DFT results

barium manganese tetrafluoride [Cmc2$_1$]
functional: r²SCAN+U
magnetic moment: 0.00 μB per formula unit

C4H14F6N2O6P2U2 [P21/c]
functional: r²SCAN+rVV10
magnetic moment: 2.00 μB per formula unit

Ti4Nb3Al [Im-3m]
functional: r2SCAN meta-GGA
total magnetic moment per formula unit: 0.00 μB

cobalt monoaluminide [P3m1]
functional: HSE06 hybrid DFT
remark: another spin order may be lower
magnetic moment: 1.68 μB per formula unit

PbFePuO$_6$ [P$\bar{3}$1c]
functional: r²SCAN+U
net moment per formula unit: 0.00 μB

CePtSn [P$\bar{6}$2m]
functional: r2SCAN meta-GGA
remark: the magnetic order is undecided
magnetic moment: 1.06 μB per formula unit

Cu1 Rb1 Sc2 Se4 [Cmcm]
functional: r²SCAN+rVV10
magnetic moment: 0.00 μB/formula unit

Ni$_2$Fe$_3$AlO$_8$ [Imma]
functional: r2SCAN meta-GGA
net magnetic moment: 0.00 μB/formula unit

YCr$_2$Si$_2$C [P4/mmm]
functional: r2SCAN meta-GGA
magnetic moment per formula unit: 0.00 μB

Mn2CoPtNi12 [I4/mmm]
functional: WC
remark: another spin order may be lower
magnetic moment: 15.43 μB per formula unit

SrIrAs [P2$_1$3]
functional: r2SCAN meta-GGA
magnetic moment: 0.00 μB/formula unit

ScPdSi [P$\bar{6}$2m]
functional: r2SCAN meta-GGA
total magnetic moment: 0.00 μB/formula unit

Sm$_3$InC [Pm$\bar{3}$m]
functional: DFT (PBEsol)
remark: 4f moments left out
net moment: 0.00 μB per formula unit

Sr$_2$Ca(BO$_3$)$_2$ [C2/m]
functional: HSE06 hybrid DFT
total spin moment: 0.00 μB per formula unit

LiAlSi$_2$N$_4$ [Pc]
functional: r²SCAN+rVV10
magnetic moment per formula unit: 0.00 μB

SnNbSe$_2$ [P$\bar{6}$m2]
functional: r2SCAN meta-GGA
total spin moment: 0.00 μB/formula unit

CoGa2O4 [Imma]
functional: HSE06 hybrid DFT
remark: in its own antiferromagnetic order
magnetic moment per formula unit: 0.00 μB

LaNb$_7$S$_{16}$ [Pmma]
functional: r²SCAN+rVV10
remark: the magnetic order is undecided
total magnetic moment: 0.17 μB/formula unit

NaLiTiCoO$_4$ [Cm]
functional: DFT (PBE)
remark: doubtful; another spin order may be lower
total magnetic moment: 3.00 μB per formula unit

Hg2OS [P1]
functional: r²SCAN+rVV10
total magnetic moment: 0.00 μB/formula unit

MoPt3 [Pmmn]
functional: r2SCAN meta-GGA
net magnetic moment: 0.00 μB per formula unit

full-Heusler VMn$_2$Al
functional: r2SCAN meta-GGA
remark: doubtful
magnetic moment: 3.76 μB/formula unit

CsNaSe [P4/nmm]
functional: r²SCAN+rVV10
magnetic moment per formula unit: 0.00 μB

Fe$_3$NiB$_2$ [Fmm2]
functional: DFT-LDA
total spin moment: 5.52 μB per formula unit